First-principles data

We ran r2SCAN + SOC on Co2ZrGe in Fm-3m and found that its orbital moments (spins along a, Co) is 0.035 μB and its orbital moments (spins along a, Zr) is -0.006 μB.
When CB electrons in tetragonal Sr₂Ca₂Bi₂S in I4/mmm is calculated with r2SCAN + SOC (remark: The undoped crystal's own electrons and holes change the coefficient by 10 μV/K or more up to 10¹⁸ per cm³ at 900 K, and the second set's often at heavier doping and lower temperature too. Those values hang on the gap, and on giving electrons and holes the same relaxation time. r2SCAN usually makes a gap too narrow), the Seebeck coefficient at 600 K (doping 1e+18 per cm³) is -461 μV/K, the Seebeck coefficient at 600 K (doping 1e+19 per cm³) is -272 μV/K, the Seebeck coefficient at 600 K (doping 1e+20 per cm³) is -132 μV/K and the Seebeck coefficient at 600 K (doping 1e+21 per cm³) is -70 μV/K.